Calculated properties

At the r²SCAN+rVV10 with HSE06 band edges level, a vacant copper site in stannite Cu2ZnSiTe4 [I-42m] (defect formation energy minimized over growth conditions) shows a formation energy (E_F = E_g/2) of -0.07 eV.

At the DFT-PBEsol level, a MgSc5Ni4(101) slab [P4/mmm] (12.4 Å thick film) shows an electron work function of 3.88 eV.

According to PBE0, Rb2Ag2SnSe4 [C222] has an onset of the high-absorption region (α ≥ 10/μm) of 3.389 eV, a reflectance (589 nm) of 15.48 %, a refractive index n (λ = 589 nm) of 2.297, an extinction coefficient at 589 nm of 0.000, a refractive index n (λ = 193 nm) of 2.572 and an extinction coefficient at 193 nm of 1.160.

According to r²SCAN+rVV10, PbIn2PaCl8 [P2/m] has a N_v at 300 K of 1.6e+21 cm^-3, a valence-band separation E_v1 − E_v2 within the VBM spin channel of 1.09 eV and a magnitude of the VBM offset between spin channels of 1.07 eV.